A Si-for-Sb substitution adjacent to a Sb vacancy (Si_Sb–V_Sb) in zinc-blende GaSb was studied in HSE06 (remark: Si_Sb–v_Sb(-2) can rearrange into a lower defect; the host may rearrange around Si_Sb–v_Sb(-2); Si_Sb–v_Sb can rearrange into a lower defect; v_Sb(-1) can rearrange into a lower defect; v_Sb can rearrange into a lower defect), where its association energy for Si_Sb⁻ + V_Sb⁻ ⇌ (Si_Sb-V_Sb)²⁻ (energy released on pairing) equals -0.04 eV.

Within r2SCAN, a S-for-P substitution adjacent to a S-for-P substitution (S_P–S_P) in zinc-blende InP is found to have an association energy for S_P⁺ + S_P⁺ ⇌ (S_P-S_P)²⁺ (energy released on pairing) of -0.28 eV.

Within HSE06, Al on Si's site next to F on O's site in α-quartz SiO2 [P3221] is found to have an association energy for Fermi level at the valence band maximum (energy released on pairing) of 0.77 eV, an association energy for Fermi level in the middle of the gap (energy released on pairing) of 2.18 eV and an association energy for Fermi level at the conduction band minimum (energy released on pairing) of -0.91 eV.

Within PBE0, antisite Si on the Hf sublattice adjacent to antisite Si on the Hf sublattice (Si_Hf–Si_Hf) in HfSiO4 [I41/amd] is found to have an association energy for Si_Hf⁺ + Si_Hf⁺ ⇌ (Si_Hf-Si_Hf)²⁺ (energy released on pairing) of 1.65 eV, an association energy for Si_Hf⁰ + Si_Hf⁺ ⇌ (Si_Hf-Si_Hf)⁺ (energy released on pairing) of 1.39 eV, an association energy for Si_Hf⁰ + Si_Hf⁰ ⇌ (Si_Hf-Si_Hf)⁰ (energy released on pairing) of 0.99 eV and an association energy for Si_Hf⁻ + Si_Hf⁻ ⇌ (Si_Hf-Si_Hf)²⁻ (energy released on pairing) of 3.28 eV.

Antisite Ga on the As sublattice adjacent to an As vacancy (Ga_As–V_As) in cubic GaAs was studied in HSE06 (remark: Ga_As–v_As can rearrange into a lower defect; v_As can rearrange into a lower defect), where its association energy for Ga_As⁺ + V_As⁺ ⇌ (Ga_As-V_As)²⁺ (energy released on pairing) equals 0.57 eV, its association energy for Ga_As⁰ + V_As⁺ ⇌ (Ga_As-V_As)⁺ (energy released on pairing) equals 0.75 eV, its association energy for Ga_As⁻ + V_As⁺ ⇌ (Ga_As-V_As)⁰ (energy released on pairing) equals 0.73 eV and its association energy for Ga_As²⁻ + V_As⁺ ⇌ (Ga_As-V_As)⁻ (energy released on pairing) equals 0.90 eV.

Within HSE06, an Al-for-Ga substitution adjacent to a Li-for-Ga substitution (Al_Ga–Li_Ga) in hexagonal GaN is found to have an association energy for Al_Ga⁰ + Li_Ga⁺ ⇌ (Al_Ga-Li_Ga)⁺ (energy released on pairing) of 0.03 eV, an association energy for Al_Ga⁰ + Li_Ga⁰ ⇌ (Al_Ga-Li_Ga)⁰ (energy released on pairing) of 0.04 eV, an association energy for Al_Ga⁰ + Li_Ga⁻ ⇌ (Al_Ga-Li_Ga)⁻ (energy released on pairing) of 0.04 eV and an association energy for Al_Ga⁰ + Li_Ga²⁻ ⇌ (Al_Ga-Li_Ga)²⁻ (energy released on pairing) of 0.05 eV.

A N-for-O substitution adjacent to an Al vacancy (N_O–V_Al) in rhombohedral perovskite LaAlO3 was studied in PBE0 (remark: the host may rearrange around N_O–v_Al(+4); the host may rearrange around v_Al(+1)), where its association energy for N_O³⁺ + V_Al⁺ ⇌ (N_O-V_Al)⁴⁺ (energy released on pairing) equals 7.21 eV.

Within PBE0, Ge on Zr's site next to Sr on Zr's site in monoclinic ZrO2 [P21/c] (remark: the host may rearrange around Ge_Zr–Sr_Zr(0); the host may rearrange around Sr_Zr(0)) is found to have an association energy for Ge_Zr⁰ + Sr_Zr⁰ ⇌ (Ge_Zr-Sr_Zr)⁰ (energy released on pairing) of 1.21 eV.